crystal, space group, theory, result
Al2CS, I-42d, DFT-r2SCAN, largest longitudinal e 0.09 C/m²; largest longitudinal d 0.5 pC/N; largest shear d 1.6 pC/N; size of hydrostatic d 0.0 pC/N; largest longitudinal g 5.1 mV m/N; largest thickness coupling k2 0.0 %
trigonal selenium, -, r2SCAN+rVV10 and r2SCAN, largest longitudinal e 0.51 C/m²; largest longitudinal d 63.6 pC/N; largest shear d 131 pC/N; size of hydrostatic d 0.0 pC/N; largest longitudinal g 423 mV m/N; largest thickness coupling k2 11.7 %
Rb2O2H2SeCl4, No. 36, DFT-r2SCAN, largest longitudinal e 0.19 C/m²; size of hydrostatic d 4.0 pC/N; largest longitudinal g 150 mV m/N; largest thickness coupling k2 1.8 %
Li4BH10N3, No. 199, DFT-r2SCAN, largest longitudinal e 0.04 C/m²; largest longitudinal d 1.4 pC/N; size of hydrostatic d 0.0 pC/N; largest thickness coupling k2 0.1 %; largest shear thickness coupling k2 0.2 %; largest clamped film e31f 0.04 C/m²
V3NiO8, No. 1, r2SCAN+U and HSE06, largest longitudinal e 1.28 C/m²; largest longitudinal d 5.7 pC/N; largest shear d 8.0 pC/N; size of hydrostatic d 4.6 pC/N; largest longitudinal g 18.5 mV m/N; largest thickness coupling k2 2.0 %
Cu2Ca3SrO6, No. 8, r2SCAN and HSE06, largest longitudinal e 0.14 C/m²; largest longitudinal d 0.8 pC/N; largest shear d 2.0 pC/N; size of hydrostatic d 0.1 pC/N; largest longitudinal g 7.4 mV m/N; largest thickness coupling k2 0.1 %
CuPt-ordered In2AsP, -, r2SCAN+rVV10 and r2SCAN, largest longitudinal e 0.03 C/m²; largest longitudinal d 0.3 pC/N; largest shear d 0.6 pC/N; size of hydrostatic d 0.1 pC/N; largest longitudinal g 2.8 mV m/N; largest thickness coupling k2 0.0 %
GaPSe3S, No. 1, r2SCAN+rVV10 and r2SCAN, largest longitudinal e 0.10 C/m²; largest longitudinal d 2.2 pC/N; largest shear d 7.2 pC/N; size of hydrostatic d 2.2 pC/N; largest longitudinal g 28.7 mV m/N; largest thickness coupling k2 0.2 %